{"compound": "sodium bismuth sulfide (NaBiS2)", "space_group": "R-3m", "method": "PET-OMat-S (machine-learned potential)", "unit-cell volume (hexagonal axes) [Å³]": 292.9, "number of atoms in the cell": 12}
{"compound": "UNi2Sn", "space_group": "Fm-3m", "method": "DFT-LDA", "conventional cell volume [Å³]": 253.1, "number of atoms in the cell": 16}
{"compound": "CaGeV2O8", "space_group": "C2/c", "method": "PBE+U", "unit cell volume (48 atoms) [Å³]": 658.1}
{"compound": "tin nitride (Sn3N4)", "space_group": "P31c", "method": "DFT (PBEsol)", "cell volume (28 atoms) [Å³]": 473.0}